First-principles data

| Crystal | Space group | Case | Method | Remark | Result |
|---|---|---|---|---|---|
| monoclinic Y$_4$C$_7$ | #14 | - | r2SCAN with spin–orbit coupling | The undoped crystal's own electrons and holes change the coefficient by 10 μV/K or more up to 10¹⁹ per cm³ at 900 K, and the second set's often at heavier doping and lower temperature too. Those values hang on the gap, and on giving electrons and holes the same relaxation time. r2SCAN usually makes a gap too narrow. HSE06 gives these bands a gap of 1.19 eV | Seebeck coefficient at zero doping and 600 K with 1/τ(E) ∝ DOS(E) 394 μV/K; Seebeck coefficient at zero doping and 900 K with 1/τ(E) ∝ DOS(E) 167 μV/K |
| orthorhombic BaGe$_5$ | #74 | - | r2SCAN | elastically unstable | elastic stiffness constant C$_{11}$ 131 GPa; elastic stiffness constant C$_{12}$ 2.7 GPa; elastic stiffness constant C$_{13}$ 30.1 GPa; elastic stiffness constant C$_{22}$ 99.4 GPa; elastic stiffness constant C$_{23}$ 10.8 GPa; elastic stiffness constant C$_{33}$ 82.1 GPa |
| rhombohedral SrCsBr$_3$ (11$\bar{2}$0) surface | #161 | slab thickness = 12.5 Å | SCAN+rVV10 | doubtful: it includes the strain energy of another functional's geometry | γ$_{surf}$ 0.28 J/m2 |
| tetragonal Zn$_3$Ba$_2$As$_2$O$_2$ (101) surface | #139 | outermost layer ZnO, subsurface As, from the bulk band edges | r2SCAN | - | surface EA 3.74 eV |
| hexagonal AlHfB$_4$ | #191 | - | r2SCAN | - | average volume per atom 9.2 Å^3/atom |
| rhombohedral Nb$_3$O | #167 | - | PBEsol+DMFT at 600 K with a fixed double counting | - | magnetic-ion share of the DMFT DOS at the gap edge where that share is smaller (0 if gapless or if a wide band sets the gap) 0.00 % |
| langbeinite-type Mo$_3$Ni$_2$Cs$_2$O$_{12}$ | - | - | r2SCAN+U | - | average volume per atom 16.5 Å^3/atom |
| tetragonal Hg$_2$GeSiP$_4$ | #82 | - | r2SCANh, of the electrons alone, at long wavelengths | - | birefringence δ 0.052; n 3.439 |
| non-crystalline Ge$_{16}$Sb$_5$Te$_{29}$Se$_{50}$ | - | - | r2SCAN+rVV10 | a learned potential made the glass | dens. 4.835 g/cm3; modulus of elasticity in tension 16.7 GPa; average coordination number Z 2.42; average bond distance 2.524 angstrom; formation energy per atom -0.0790 eV atom⁻¹ |
| monoclinic PdVTi$_4$ | #12 | - | r2SCAN | - | max. atomic-sphere spin moment m$_s$ 2.17 μ_B |
| orthorhombic Ga$_2$In$_3$AsSb$_4$ | #44 | - | r2SCAN | - | crystallographic density D$_x$ 5.552 g/cm3; average nearest-neighbor distance 2.707 angstrom; a-axis lattice constant 4.447 angstrom; b lattice parameter 4.455 angstrom; unit-cell parameter c 31.58 angstrom; average distance from the As site to its 4 nearest neighbors 2.626 angstrom |
| orthorhombic Pt$_6$ZrY$_5$ | #71 | - | r2SCAN | - | Y 4d projected DOS at the Fermi level (states/eV per Y atom) 0.64; Zr 4d projected DOS at the Fermi level (states/eV per Zr atom) 0.77; Pt 5d projected DOS at the Fermi level (states/eV per Pt atom) 0.24 |
| cubic GaZnMgY | #216 | - | r2SCAN | - | elastic stiffness constant C$_{11}$ 107 GPa; elastic stiffness constant C$_{12}$ 43.5 GPa; elastic stiffness constant C$_{44}$ 42.0 GPa |
| FrCoFeF6 | Imma | - | HSE06 | - | maximum absolute local magnetic moment on Fe (atomic-sphere integration) 4.11 μ_B; maximum absolute local magnetic moment on Co (atomic-sphere integration) 2.62 μ_B; maximum absolute local magnetic moment on F (atomic-sphere integration) 0.14 μ_B |
| TlCu(CO3)(OH) | P63/m | - | r2SCAN+rVV10 | - | computed minimum direct band gap 1.66 eV; computed band gap with SOC 1.52 eV |
| tetragonal In$_5$PtZr | #123 | - | mBEEF | - | average DOS within approximately ±0.2 eV of the Fermi level 0.405 states/eV per atom |